{"formula": "BiInSe3", "sg": "Cmc21", "case": "electrons", "xc": "r2SCAN + spin-orbit coupling", "remark": "The undoped crystal's own electrons and holes change the coefficient by 10 μV/K or more up to 10¹⁸ per cm³ at 900 K, and the second set's often at heavier doping and lower temperature too. Those values hang on the gap, and on giving electrons and holes the same relaxation time. r2SCAN usually makes a gap too narrow. HSE06 gives these bands a gap of 1.15 eV", "peak relaxation-time-normalized power factor at 300 K [×10¹⁰ W/(m K² s)]": 6.2, "peak relaxation-time-normalized power factor at 600 K [×10¹⁰ W/(m K² s)]": 21, "peak relaxation-time-normalized power factor at 900 K [×10¹⁰ W/(m K² s)]": 39}
{"formula": "BaPtAl", "sg": "P4/nmm", "xc": "r2SCAN+rVV10", "volume-normalized absorption cross section of a small nanosphere in water (400–700 nm) [μm²/μm³]": 27, "volume-normalized absorption cross section of a small nanosphere in water (700–1350 nm) [μm²/μm³]": 4.7}
{"formula": "VPt2Zn", "sg": "P4/mmm", "xc": "r²SCAN", "size of the Zn NMR quadrupolar coupling CQ [MHz]": 2.25, "highest nuclear quadrupole resonance frequency of zinc [MHz]": 0.641}
{"formula": "CoIr", "sg": "Pmma", "xc": "r²SCAN", "G [GPa]": 124, "Young's modulus E [GPa]": 324, "Poisson coefficient": 0.30, "mass density [g/cm^3]": 16.5, "hydrostatic bulk modulus [GPa]": 273, "elastic anisotropy index Aᵁ": 0.12}
{"formula": "C7H5IO2", "sg": "P21", "case": "at 3 GPa", "xc": "rMGGAC", "remark": "doubtful", "directionally averaged hole effective mass (harmonic mean) [m0]": 1.278}
{"formula": "K2Te(110)/Sr3Ti2O7(001) heterojunction", "xc": "r2SCAN+rVV10 with HSE06 band edges", "valence band step from Sr3Ti2O7 to K2Te [eV]": 0.877, "conduction band step from Sr3Ti2O7 to K2Te [eV]": 0.206}
{"formula": "MnTa4S8 (0001) surface", "sg": "P63/mmc", "case": "terminated by half a plane of Mn, with 4 S beneath", "xc": "r²SCAN", "perpendicular relaxation of the outermost manganese atoms away from the slab's central plane [Å]": -0.34}
{"formula": "TiNi4P2", "sg": "P42/mnm", "xc": "r²SCAN", "remark": "the magnetic order is undecided", "highest magnetic moment on any atom [Bohr magnetons]": 0.29, "saturation magnetic polarisation Js [T]": 0.10, "absolute spin polarisation at the Fermi level [%]": 0.00, "lowest energy among non-FM spin configurations, referenced to FM [meV per magnetic atom]": 2}
{"formula": "Ag2Al2SeS3", "sg": "C2/m", "xc": "PET-OMAD-S (machine-learned potential)", "average volume per atom [Å^3/atom]": 29.0}
{"formula": "CsLi2(NH2)3", "sg": "Cmcm", "case": "holes", "xc": "r2SCAN + spin-orbit coupling", "thermoelectric power at 600 K and a carrier density of 1e+18 cm⁻³ [μV/K]": 685, "thermoelectric power at 600 K and a carrier density of 1e+19 cm⁻³ [μV/K]": 487, "thermoelectric power at 600 K and a carrier density of 1e+20 cm⁻³ [μV/K]": 291, "thermoelectric power at 600 K and a carrier density of 1e+21 cm⁻³ [μV/K]": 115}
{"formula": "high-temperature LaBO3", "case": "point defect v(O), on the 2e position, fractional coordinates 0.83, 0.25, 0.88", "xc": "r2SCAN with HSE06 band edges", "0–0 transition energy for hole capture starting from charge state 0 [eV]": 3.32, "relaxation energy for hole capture in charge state 0 [eV]": 1.39, "avg. phonon energy (h⁺ capture at q = 0) [meV]": 85, "lower limit on the Huang–Rhys factor for hole capture by a center of charge 0": 16.3, "classical nonradiative hole-trapping barrier (defect charge 0 before capture) [eV]": 0.68, "luminescence peak if a centre of charge 0 captures a hole radiatively [eV]": 1.94}
{"formula": "Fm-3m MnS(100) on F-43m NbRuSb(110)", "xc": "r2SCAN+rVV10", "separation work [J/m²]": 1.43, "shortest interfacial contact distance [Å]": 2.51, "interface dipole [eV]": -0.24}
{"formula": "PbSnO3/SrZrO3 (substrate: PbSnO3(001))", "xc": "a dielectric-dependent hybrid + spin-orbit coupling", "valence band step from SrZrO3 to PbSnO3 [eV]": 1.044, "calculated bandgap of PbSnO3 [eV]": 3.003, "calculated bandgap of SrZrO3 [eV]": 5.913}
{"formula": "InGa7N8", "sg": "Cm", "case": "point defect Ga(In), at the chemical potentials of the host's decomposition phases", "xc": "r2SCAN with HSE06 band edges", "remark": "Its formation energy is below zero at every Fermi level, so either the crystal takes up this defect in bulk, or a competing phase that would limit it isn't listed", "formation energy at the VBM for charge state 0 [eV]": -0.55}
{"formula": "C12H9Cl4NO2", "sg": "P-1", "xc": "r2SCAN+rVV10", "electron occupation of the 2p subshell per nitrogen atom": 3.5, "occupied N 2p band centre relative to the VBM [eV]": -5.43, "electron occupation of the 3p subshell per chlorine atom": 5.0, "occupied Cl 3p band centre relative to the VBM [eV]": -3.08}
{"formula": "Cu4TiS4", "sg": "I-42m", "case": "negative charge carriers (e⁻)", "xc": "r2SCAN + spin-orbit coupling", "thermoelectric power at 600 K and a carrier density of 1e+18 cm⁻³ [μV/K]": -713, "thermoelectric power at 600 K and a carrier density of 1e+19 cm⁻³ [μV/K]": -515, "thermoelectric power at 600 K and a carrier density of 1e+20 cm⁻³ [μV/K]": -318, "thermoelectric power at 600 K and a carrier density of 1e+21 cm⁻³ [μV/K]": -141}